At the r2SCAN+U level, the rubidium copper oxide RbCuO2 (space group No. 63) shows a magnetic moment of 0.0 Bohr magnetons per atom.

According to HISS, CoAu2AgIn intermetallic (space group No. 156) has a magnetic moment of 0.4 Bohr magnetons per atom.

At the r2SCAN meta-GGA level, the manganese iron gallium germanide Mn4Fe2GaGe (space group No. 38) shows a magnetic moment of 2.2 Bohr magnetons per atom.

According to r2SCAN meta-GGA, cubic nickel disulphide has a magnetic moment of 0.0 Bohr magnetons per atom.

At the r2SCAN meta-GGA level, NiPd12Pt3 intermetallic (space group No. 123) shows a magnetic moment of 0.4 Bohr magnetons per atom.

At the mBJ level, the cadmium manganese selenide CdMnSe2 (space group No. 8) (ε_biax = -1.6% in the (001) plane) shows a magnetic moment of 0.0 Bohr magnetons per atom.

According to DFT (PBEsol), the barium lanthanum ruthenium oxide Ba2LaRuO6 (space group No. 148) (+1% [11-20] uniaxial strain) (remark: not the ground state) has a magnetic moment of 0.3 Bohr magnetons per atom.

At the r2SCAN meta-GGA level, Ni4Mn3Fe2Si3O16 (space group No. 160) shows a magnetic moment of 0.5 Bohr magnetons per atom.